Simulation summary

According to full matrix elements in PBEsol, on HSE06's bands, zinc-blende BeS (space group F-43m) has a full-matrix-element hole mobility of 190 cm2/V·s.